Simulation summary

## B7P2As3Sb2 (#160)
DFT-HSE06 results
computed widest gap near the Fermi level: 1.028 eV
computed gap between filled and empty levels: 1.028 eV

## zinc metasilicate (#160), N_O center (site 1 of 3), 16.7% N
evGW@r2SCAN results
computed widest gap near the Fermi level: 2.395 eV
computed gap between filled and empty levels: 2.395 eV

## Mg2ZnBN3 (#194), V_N^0 center (5-fold site), 42-atom cell
DFT-r2SCAN results
computed widest gap near the Fermi level: 1.415 eV
computed gap between filled and empty levels: 0.000 eV

## La2Zr2O7 (Fd-3m), Br substituting for O (next to 4 La), 1 in 28
AM05 results
computed widest gap near the Fermi level: 3.298 eV
computed gap between filled and empty levels: 0.476 eV

## wurtzite-stannite Cu2ZnGeS4 (Pmn21), C substituting for Ge, 1 in 4
evGW0@r2SCAN results
computed widest gap near the Fermi level: 1.489 eV
computed gap between filled and empty levels: 1.489 eV
experimental value: undoped Cu2ZnGeS4 (orthorhombic, Pmn21): band gap 2.2 eV

## B1 zinc oxide, Cd_Zn center, 1 in 16
DFT-HSE06 results
computed widest gap near the Fermi level: 2.332 eV
computed gap between filled and empty levels: 2.332 eV
experimental value: undoped ZnO (phase not stated): band gap 3.37 eV (direct, bulk, approximate)

## MgAl2Se4 (#82), Sb_Se center, 1 in 20
DFT-HSE06 results
remark: doubtful
computed widest gap near the Fermi level: 1.497 eV

## CdHgZnS3 (#25), Ga_Zn center (site 2 of 2), 1 in 4
DFT-HSE06 results
computed widest gap near the Fermi level: 1.424 eV
computed gap between filled and empty levels: 0.000 eV

## Li4NpO5 (#87), V_Li^0 center, 30-atom cell
B1WC results
remark: doubtful
computed widest gap near the Fermi level: 1.665 eV

## LaSi2TaO8 (#82)
DFT-r2SCAN results
computed widest gap near the Fermi level: 3.560 eV
computed gap between filled and empty levels: 3.560 eV

## CsBiSTe (#160), V_S^0 center, 28-atom cell
vdW-DF2 results
computed widest gap near the Fermi level: 0.787 eV
computed gap between filled and empty levels: 0.511 eV

## NdAl3B4O12 (#155)
DFT-HSE06 results
remark: doubtful
computed widest gap near the Fermi level: 5.665 eV
computed gap between filled and empty levels: 5.665 eV

## strontium borophosphate (#144), Sb_P center, 1 in 9
rev-vdW-DF2 results
computed widest gap near the Fermi level: 3.327 eV
computed gap between filled and empty levels: 3.327 eV

## Mg3CdSn2O6 (#6), Li_Sn center (4-fold site), 1 in 4
DFT-HSE06 results
computed widest gap near the Fermi level: 1.066 eV
computed gap between filled and empty levels: 0.000 eV

## TiSiC2 (#186), Sb_Si center, 1 in 8
AM05 results
computed widest gap near the Fermi level: 0.973 eV
computed gap between filled and empty levels: 0.000 eV

## platinum(II) sulfide (#131)
DD-r2SCANH results
computed widest gap near the Fermi level: 1.360 eV
computed gap between filled and empty levels: 1.360 eV
experimental value: optical gap 0.8 eV (298 K)

## Zn4S2SeTe (#156), V_S^0 center (site 1 of 4), 48-atom cell
DFT-HSE06 results
computed widest gap near the Fermi level: 0.993 eV
computed gap between filled and empty levels: 0.993 eV

## Sr4SbBr5 (#12), V_Br^0 center (site 3 of 3), 30-atom cell
DFT-HSE06 results
computed widest gap near the Fermi level: 0.897 eV
computed gap between filled and empty levels: 0.889 eV
net spin moment of the cell: 1 μB
largest spin moment on one atom: 0.056 μB

## gallium(II) sulfide (#58), V_Ga^0 center, 64-atom cell
DFT-HSE06 results
computed widest gap near the Fermi level: 2.261 eV
computed gap between filled and empty levels: 0.000 eV
experimental value: undoped GaS (β): band gap 2.5 eV (indirect)

## Ga6N3P2As (#21), Si_P center, 1 in 4
RS-DDH results
remark: doubtful: the moment doesn't fit the electron count, so bands are partly filled on this k-mesh
computed widest gap near the Fermi level: 0.325 eV
computed gap between filled and empty levels: 0.000 eV
net spin moment of the cell: 0.750 μB
largest spin moment on one atom: 0.143 μB

## Zr2Sn2S3Se5 (#156)
DFT-HSE06 results
computed widest gap near the Fermi level: 0.979 eV
computed gap between filled and empty levels: 0.979 eV

## AgBiF4 (#109)
SCAN+rVV10 results
computed widest gap near the Fermi level: 3.159 eV
computed gap between filled and empty levels: 3.159 eV

## triclinic CaGe2O5
PBE0 results
computed widest gap near the Fermi level: 5.364 eV
computed gap between filled and empty levels: 5.364 eV

## InGaAlN3 (P63mc), neutral In-on-Al antisite, 48-atom cell
HSE12 results
computed widest gap near the Fermi level: 2.441 eV
computed gap between filled and empty levels: 2.441 eV